- HfMnAl5 (space group #123): r2SCAN cell volume (7 atoms) 116.0 Å³
- TiTaSe4 (space group #12): r²SCAN+rVV10 cell volume 266.6 Å³, number of formula units Z 2
- CsNp2Se6 (space group #71): r2SCAN cell volume (18 atoms) 558.0 Å³
- La4Ge5Si2 (space group #10): r2SCAN cell volume (Z = 1) 262.5 Å³
- RbScTe2 (space group #166): PET-OMat-S (machine-learned potential) cell volume (hexagonal axes, Z = 3) 417.2 Å³
- InGa6As5Sb2 (space group Imm2): r2SCAN cell volume 705.8 Å³, number of formula units Z 2
- CaLa2Mg (space group #99): r2SCAN cell volume 141.1 Å³, number of atoms in the cell 4, volume per atom 35.28 Å³
- K2Li2SrF7 (space group C2/m): r2SCAN cell volume (Z = 2) 314.2 Å³
- cubic perovskite CsCaBr3: PBE cell volume 192.4 Å³, number of atoms in the cell 5, volume per atom 38.49 Å³
- In4N2PAs (space group #6): PET-MAD-S 1.6 (machine-learned potential) cell volume (8 atoms) 164.0 Å³
- Sr2AlWO6 (space group #225): r²SCAN+rVV10 cell volume (Z = 4) 460.8 Å³
- BaSr3Pd (space group #36): r²SCAN+rVV10 cell volume (Z = 4) 941.4 Å³